Simulation summary

Compound	Symmetry	Theory	Result
Sc2Al3	Fdd2	r2SCAN	volume of the unit cell (Z = 8) 768.0 Å³
InGaAs2	P3m1, trigonal	PET-OMat-S (machine-learned potential)	volume of the unit cell 107.1 Å³; number of formula units Z 1
InAl3P2Sb2	R3m, rhombohedral	PBEsol+D3(BJ)+SOC	volume of the unit cell (hexagonal axes, 24 atoms) 602.1 Å³; volume per atom 25.09 Å³
half-Heusler LiZnAs	-	WC	volume of the unit cell 204.8 Å³; number of formula units Z 4
Ca2InSn	P4/mmm	r2SCAN	volume of the unit cell 111.2 Å³; number of formula units Z 1
HfZrTiS2Se4	Cm, monoclinic	rev-vdW-DF2	volume of the unit cell 420.5 Å³; number of formula units Z 2
TiV2Cu	P4mm, tetragonal	r2SCAN	volume of the unit cell 55.11 Å³; number of atoms in the cell 4
Ga5AlN6	P31m, trigonal	MACE-MPA-0 (machine-learned potential)	volume of the unit cell 138.2 Å³; number of atoms in the cell 12
BiHgO2I	Pnma, orthorhombic	r2SCAN+rVV10	volume of the unit cell (Z = 4) 447.2 Å³
orthorhombic LaYO3	Pnma, orthorhombic	r2SCAN	volume of the unit cell (Z = 4) 305.6 Å³
W2Ir3RhAl2	I4mm, tetragonal	r2SCAN	volume of the unit cell (Z = 2) 225.2 Å³; volume per atom 14.08 Å³
C5H4N6O4	Pca21	r2SCAN+rVV10	volume of the unit cell 804.1 Å³; number of formula units Z 4; volume per atom 10.58 Å³